Simulation summary

compound	space group	case	theory	result
Ca(111)/ThRh3(111), fit 2	-	-	r²SCAN+rVV10	interface separation energy 2.54 J/m^2; d_min (film–substrate) 2.75 Å; contact potential difference Φ(Ca) − Φ(ThRh3) -0.693 eV
Ti4LiO8	F-43m	-	DFT-r2SCAN	compression modulus 130 GPa
sodium yttrium bromide	P21/c	-	r²SCAN+rVV10	Vzz(Y) -1.12 ×10²¹ V/m²; asymmetry parameter η of the Y EFG tensor 0.46
luzonite Ga3AlAs4	-	Tm on Ga's site, in the growth that favours it most	r²SCAN with HSE06 band edges	formation energy with the Fermi level at midgap 2.15 eV
Ca2LaBiO6	R-3	-	r²SCAN + SOC	valence-band spin splitting 0.00 meV; spin-splitting coefficient αVB 0.00 eV Å; spin splitting ΔCB 0.00 meV; conduction-band spin-splitting coefficient α 0.00 eV Å
Zn2Rh3Sc2	C2/m	-	DFT-r2SCAN	ε″ (interband, 3 eV) 11; ε″ (interband, 5 eV) 9.9
PdAgCs2F6	Fm-3m	-	DFT-r2SCAN	total magnetic moment per atom 0.10 Bohr magnetons per atom
ZnCuNb	I4mm	-	DFT-r2SCAN	formation energy -0.07 eV/atom